Calculated properties

Hf2TeSe (P4mm) by r²SCAN+rVV10 → crystallographic density D$_{x}$ 10.75 g/cm^3, energy relative to competing phases 72 meV/atom, cohesive energy E$_{c}$ 5.67 eV per atom, N(E$_{F}$) 0.19 per eV per atom
MgHfPd$_{2}$Sb$_{2}$ (I$\bar{4}$2d) by DFT (r2SCAN) → crystallographic density D$_{x}$ 8.66 g/cm^3, cohesive energy E$_{c}$ 4.34 eV per atom
VMn$_{2}$Sb$_{3}$ (P6$_{3}$22) by DFT (r2SCAN) → crystallographic density D$_{x}$ 6.75 g/cm^3, energy relative to competing phases 8 meV/atom, cohesive energy E$_{c}$ 3.37 eV per atom, N(E$_{F}$) 0.40 per eV per atom
Rb$_{3}$Cu$_{3}$P$_{2}$ (R$\bar{3}$m) by DFT (r2SCAN) → crystallographic density D$_{x}$ 4.12 g/cm^3, energy relative to competing phases -40 meV/atom, cohesive energy E$_{c}$ 2.97 eV per atom
ScPt$_{4}$Ga (P4/mmm) by DFT (r2SCAN) → crystallographic density D$_{x}$ 16.07 g/cm^3, cohesive energy E$_{c}$ 5.90 eV per atom, N(E$_{F}$) 0.18 per eV per atom
LiBaBi (P6$_{3}$/mmc) by r²SCAN+rVV10 → crystallographic density D$_{x}$ 5.92 g/cm^3, energy relative to competing phases -70 meV/atom, cohesive energy E$_{c}$ 3.16 eV per atom
Lu$_{2}$ZrRh$_{3}$ (P$\bar{3}$m1) by DFT (PBE) → crystallographic density D$_{x}$ 11.12 g/cm^3, energy relative to competing phases 19 meV/atom, cohesive energy E$_{c}$ 6.16 eV per atom, N(E$_{F}$) 0.71 per eV per atom
CsAgHg$_{3}$O$_{4}$ (P$\bar{4}$2m) by DFT (r2SCAN) → crystallographic density D$_{x}$ 7.55 g/cm^3, energy relative to competing phases 22 meV/atom, cohesive energy E$_{c}$ 2.36 eV per atom
TiTaN$_{3}$ (Cmcm) by DFT (r2SCAN) → crystallographic density D$_{x}$ 9.09 g/cm^3, cohesive energy E$_{c}$ 6.77 eV per atom, N(E$_{F}$) 0.08 per eV per atom
GdCuGe (P$\bar{6}$m2) by DFT (r2SCAN) → crystallographic density D$_{x}$ 8.18 g/cm^3, energy relative to competing phases 31 meV/atom, cohesive energy E$_{c}$ 4.62 eV per atom, N(E$_{F}$) 0.41 per eV per atom
GdNiGe (Pnma) by DFT (r2SCAN) → crystallographic density D$_{x}$ 8.87 g/cm^3, energy relative to competing phases -25 meV/atom, cohesive energy E$_{c}$ 4.95 eV per atom, N(E$_{F}$) 0.64 per eV per atom
PdAuSb$_{4}$ (Amm2) by DFT (r2SCAN) → crystallographic density D$_{x}$ 8.64 g/cm^3, energy relative to competing phases 102 meV/atom, cohesive energy E$_{c}$ 3.06 eV per atom, N(E$_{F}$) 0.43 per eV per atom
TiIrBe$_{2}$ (Fm$\bar{3}$m) by DFT (PBE) → crystallographic density D$_{x}$ 9.36 g/cm^3, energy relative to competing phases -8 meV/atom, cohesive energy E$_{c}$ 5.57 eV per atom, N(E$_{F}$) 0.33 per eV per atom
CsCl-type MgRh (Pm-3m) by DFT (r2SCAN) → crystallographic density D$_{x}$ 7.16 g/cm^3, energy relative to competing phases -75 meV/atom, cohesive energy E$_{c}$ 4.04 eV per atom, N(E$_{F}$) 0.45 per eV per atom
Ni$_{3}$N (R$\bar{3}$c) by DFT (r2SCAN) → crystallographic density D$_{x}$ 8.16 g/cm^3, energy relative to competing phases 43 meV/atom, cohesive energy E$_{c}$ 4.65 eV per atom, N(E$_{F}$) 0.44 per eV per atom; vs observed: Ni3N (P6322): density = 7.91 g/cm³ (X-ray)
CaZrSiO$_{5}$ (C2/c) by DFT (r2SCAN) → crystallographic density D$_{x}$ 3.88 g/cm^3, energy relative to competing phases 21 meV/atom, cohesive energy E$_{c}$ 6.76 eV per atom
Mg$_{9}$AgSi$_{5}$ (I$\bar{4}$) by DFT (r2SCAN) → crystallographic density D$_{x}$ 2.47 g/cm^3, energy relative to competing phases 50 meV/atom, cohesive energy E$_{c}$ 2.91 eV per atom, N(E$_{F}$) 0.25 per eV per atom
VO$_{2}$F (Cc) by r²SCAN+rVV10 → crystallographic density D$_{x}$ 3.66 g/cm^3, cohesive energy E$_{c}$ 5.55 eV per atom
Bi$_{2}$NiTiO$_{6}$ (R3) by r²SCAN+U → crystallographic density D$_{x}$ 8.26 g/cm^3, energy relative to competing phases 27 meV/atom
BaPd$_{2}$Sb$_{2}$ (I4/mmm) by r²SCAN+rVV10 → crystallographic density D$_{x}$ 8.02 g/cm^3, energy relative to competing phases 12 meV/atom, cohesive energy E$_{c}$ 4.20 eV per atom, N(E$_{F}$) 0.39 per eV per atom
Pd5Bi (P-62m) by DFT (r2SCAN) → crystallographic density D$_{x}$ 12.52 g/cm^3, cohesive energy E$_{c}$ 3.99 eV per atom, N(E$_{F}$) 0.468 per eV per atom
CaMg$_{3}$ (Pm$\bar{3}$m), no spin by DFT (PBE) → crystallographic density D$_{x}$ 1.73 g/cm^3, cohesive energy E$_{c}$ 1.64 eV per atom, N(E$_{F}$) 0.64 per eV per atom
CsBr$_{2}$Cl (P2/m) by r²SCAN+rVV10 → crystallographic density D$_{x}$ 3.75 g/cm^3, cohesive energy E$_{c}$ 2.45 eV per atom
Hf$_{2}$InC MAX phase (P6$_{3}$/mmc) by DFT (r2SCAN) → crystallographic density D$_{x}$ 11.42 g/cm^3, energy relative to competing phases -54 meV/atom, cohesive energy E$_{c}$ 6.50 eV per atom, N(E$_{F}$) 0.23 per eV per atom; vs observed: density = 11.57 g/cm³ (theoretical density from lattice parameters)